Simulation summary

crystal & space group & functional & electronic DOS at the Fermi energy [per eV per atom] \\
\hline
AlPd3Pt2 & Cmmm, orthorhombic & r²SCAN & 0.72 \\